Calculated properties

Q: What does G0W0+BSE give for TiGeO4 (I-4)?
A: The binding energy Eb of the lowest-energy direct exciton is 2.293 eV, the excitation energy of the lowest-lying bright excitonic state is 5.875 eV, the energy at which optical absorption first reaches 10 per micrometre is 5.714 eV, the spectral reflectance at 589 nm is 5.953 % and the refractive index at 589 nm is 1.645.

Task: estimate the HSE06+BSE result for argon (Im-3m) (at 2 GPa).
Answer: binding energy Eb of the lowest-energy direct exciton 1.833 eV, excitation energy of the lowest-lying bright excitonic state 8.738 eV and n(589 nm) with excitonic effects 1.502
Experiment gives Ar (solid, Fm-3m) an exciton binding energy of 2.36 eV (depends on the exciton model applied). Experiment gives Ar (solid, Fm-3m) at ambient pressure a refractive index of 1.29 (at 488 nm, 60 K).